| Crystal | Symmetry | System | Theory | Seebeck coefficient at 900 K and a carrier concentration of 1e+18 cm⁻³ [μV K⁻¹] | Seebeck coefficient at 900 K and a carrier concentration of 1e+19 cm⁻³ [μV K⁻¹] | Seebeck coefficient at 900 K and a carrier concentration of 1e+20 cm⁻³ [μV K⁻¹] | Seebeck coefficient at 900 K and a carrier concentration of 1e+21 cm⁻³ [μV K⁻¹] |
|---|---|---|---|---|---|---|---|
| NiAs-type MgSe | P63/mmc | holes | HSE06+SOC | 718 | 520 | 325 | 150 |
| BaBiBS4 | C2/m | electrons | HSE06+SOC | -734 | -536 | -337 | -139 |